According to r2SCAN, NiHg (space group Pm-3m) has a mean net atomic charge of Ni from Bader analysis of 0.17 e and a mean net atomic charge of Hg from Bader analysis of -0.17 e. At the r2SCAN level, the La-Cu-Au compound La$_{3}$Cu$_{2}$Au$_{3}$ (space group Cmcm) shows a mean net atomic charge of La from Bader analysis of 1.51 e, a mean net atomic charge of Cu from Bader analysis of -0.36 e and a mean net atomic charge of Au from Bader analysis of -1.27 e. According to r2SCAN+rVV10, ordered Rb$_{0.5}$Na$_{0.5}$TlI$_{2}$ (space group P2/m) has a mean net atomic charge of Rb from Bader analysis of 0.80 e, a mean net atomic charge of Na from Bader analysis of 0.88 e, a mean net atomic charge of Tl from Bader analysis of 0.60 e and a mean net atomic charge of I from Bader analysis of -0.72 e. According to r2SCAN, K$_{2}$IrH$_{2}$F$_{8}$ (space group P2$_{1}$/c) has a mean net atomic charge of K from Bader analysis of 0.92 e, a mean net atomic charge of Ir from Bader analysis of 2.15 e, a mean net atomic charge of H from Bader analysis of 0.75 e and a mean net atomic charge of F from Bader analysis of -0.69 e. According to r2SCAN+rVV10, KCe$_{2}$Se$_{3}$ (potassium cerium selenide) (space group P6$_{3}$/mmc) has a mean net atomic charge of K from Bader analysis of 0.80 e, a mean net atomic charge of Ce from Bader analysis of 1.66 e and a mean net atomic charge of Se from Bader analysis of -1.37 e. At the r2SCAN level, Cu6ZnIn (space group P-6m2) shows a mean net atomic charge of Cu from Bader analysis of -0.10 e, a mean net atomic charge of Zn from Bader analysis of 0.24 e and a mean net atomic charge of In from Bader analysis of 0.36 e. At the r2SCAN level, Na$_{2}$Nb$_{4}$O$_{7}$(SeO$_{3}$)$_{4}$ (space group P-1) shows a mean net atomic charge of Na from Bader analysis of 0.91 e, a mean net atomic charge of Nb from Bader analysis of 2.91 e, a mean net atomic charge of Se from Bader analysis of 2.14 e and a mean net atomic charge of O from Bader analysis of -1.16 e. At the r2SCAN level, ErFe6Ga6 (space group Immm, #71) shows a mean net atomic charge of Er from Bader analysis of 1.53 e, a mean net atomic charge of Fe from Bader analysis of -0.09 e and a mean net atomic charge of Ga from Bader analysis of -0.16 e. According to r2SCAN, SmTaO$_{4}$ (samarium tantalum oxide) (space group C2/c) has a mean net atomic charge of Sm from Bader analysis of 2.28 e, a mean net atomic charge of Ta from Bader analysis of 2.94 e and a mean net atomic charge of O from Bader analysis of -1.31 e. According to r2SCAN, the V-Mo-Al compound V$_{6}$MoAl (space group Amm2) has a mean net atomic charge of V from Bader analysis of 0.21 e, a mean net atomic charge of Mo from Bader analysis of -1.06 e and a mean net atomic charge of Al from Bader analysis of -0.18 e. According to r2SCAN, the Ca-Zn compound CaZn$_{5}$ (space group Cmcm) has a mean net atomic charge of Ca from Bader analysis of 1.39 e and a mean net atomic charge of Zn from Bader analysis of -0.28 e. At the r2SCAN level, LaGdO$_{2}$Cl$_{2}$ (space group P4mm) shows a mean net atomic charge of La from Bader analysis of 2.12 e, a mean net atomic charge of Gd from Bader analysis of 2.15 e, a mean net atomic charge of O from Bader analysis of -1.35 e and a mean net atomic charge of Cl from Bader analysis of -0.79 e. At the r2SCAN level, Ag$_{3}$Ti$_{3}$S$_{8}$ (silver titanium sulfide) (space group R-3m) shows a mean net atomic charge of Ag from Bader analysis of 0.54 e, a mean net atomic charge of Ti from Bader analysis of 1.87 e and a mean net atomic charge of S from Bader analysis of -0.90 e. At the r2SCAN level, Zr2MnCoIr2Al2 (space group P-4m2) shows a mean net atomic charge of Zr from Bader analysis of 1.57 e, a mean net atomic charge of Mn from Bader analysis of 0.09 e, a mean net atomic charge of Co from Bader analysis of -0.52 e, a mean net atomic charge of Ir from Bader analysis of -2.88 e and a mean net atomic charge of Al from Bader analysis of 1.52 e. According to r2SCAN, VMo8 (space group I4/mmm) has a mean net atomic charge of V from Bader analysis of 0.73 e and a mean net atomic charge of Mo from Bader analysis of -0.09 e. At the r2SCAN+rVV10 level, C$_{4}$H$_{16}$Br$_{3}$CeO$_{4}$ (space group P-1) shows a mean net atomic charge of Ce from Bader analysis of 2.16 e, a mean net atomic charge of H from Bader analysis of 0.19 e, a mean net atomic charge of C from Bader analysis of 0.44 e, a mean net atomic charge of O from Bader analysis of -1.20 e and a mean net atomic charge of Br from Bader analysis of -0.70 e.